We ran r2SCAN meta-GGA on CaBa₂Si₂O₆ (R3̄m) and found that its computed volume deformation potential of the minimum direct band gap is 2.92 eV and its K is 67.6 GPa.

When BaCr(PO4)2 (C2/m) is calculated with r²SCAN+U, the vibrational contribution to the free energy at 50 K is 88 meV per atom, the vibrational contribution to the free energy at 100 K is 86 meV per atom, the vibrational contribution to the free energy at 200 K is 78 meV per atom, the vibrational contribution to the free energy at 298 K is 63 meV per atom, the vibrational contribution to the free energy at 600 K is -14 meV per atom and the vibrational contribution to the free energy at 1000 K is -168 meV per atom.

When Co₁₃Fe₂ (P1̄) is calculated with r2SCAN meta-GGA, the magnetic moment per atom is 2.0 μB per atom.

We ran r²SCAN+rVV10 on the 189Os Mössbauer spectrum of CsLi2OsBr8 (P-1) and found that its isomer shift δ at the Os site referred to the iridium-189 source is 0.42 mm/s.

We ran EAM (force field) on Pd₃Mo (I4/mmm) and found that its compression modulus is 148 GPa.

We ran r²SCAN+rVV10 on MgSb₂Se₄ (C2/m) (at 300 K) and found that its κ_ph is 2.2 W/(m K), its k_L (no isotope scattering) is 2.2 W/(m K), its lattice thermal conductivity κ_L for 100 nm grains is 1.6 W/(m K), its lattice thermal diffusivity α_L is 1.5 mm²/s, its isochoric heat capacity per unit volume is 1.40 MJ/(m³ K) and its heat-capacity-weighted anharmonic phonon linewidth as a percentage of frequency is 2.9.

When melt-quenched amorphous Se₀.₄₂S₀.₂₄Ge₀.₂₃Sb₀.₁₁ is calculated with r²SCAN+rVV10 (remark: a learned potential made the glass), the mass density (ρ) is 3.97 g/cm3.

We ran HSE06 hybrid DFT on C₁₇H₁₈N₂OS (P1̄) and found that its computed band gap is 3.8 eV.

When RhMgAgF₆ (P3̄1c) is calculated with r2SCAN meta-GGA, the energy above the convex hull is 30 meV per atom, the atomisation energy per atom is 4.03 eV/atom and the calculated density is 4.65 g/cm3.

We ran r2SCAN meta-GGA on FeZr₂Ge (P2₁/m) and found that its magnetic moment per atom is 0.0 μB per atom.

When YAg₅ (P4/mmm) is calculated with r2SCAN meta-GGA, the enthalpy of formation is -0.1 eV/atom.

We ran r2SCAN meta-GGA on Ru₃P₂ (P3̄m1) (remark: metallic, and in good metals electrons carry most of the heat) and found that its B/G ratio is 2.45, its P-wave velocity V_P is 6.44 km/s, its shear sound velocity is 3.31 km/s, its Debye-averaged speed of sound is 3.71 km/s, its characteristic Debye temperature Θ is 461 K and its κ_ph,min is 1.3 W/(m K).

When Zr incorporated on the La sublattice in CuLaSe₂ (P2₁/c) (in the growth that favours it most) is calculated with r²SCAN with HSE06 band edges (remark: further charges may be stable), the E_form at the VBM (q = +1) is 0.36 eV and the E_form at the VBM (q = -1) is 3.49 eV.

When MgSe2O6F2 (P-3) is calculated with r²SCAN+rVV10, the compression modulus is 23 GPa.

We ran r²SCAN+U on SrMoO3 (C2/m) and found that its energy above the convex hull is 9 meV per atom and its calculated density is 5.99 g/cm3. When SrMoO3 (cubic perovskite, Pm-3m) is measured, the density is 6.127 g/cm³ (theoretical density).

We ran r²SCAN+U on TiAl₂La₃O₉ (C2/m) and found that its m_e* (11° from [101̄]) is 0.55 m0, its electron mass 24° off the ab-plane normal is 0.65 m0 and its m_e*[010] is 0.68 m0.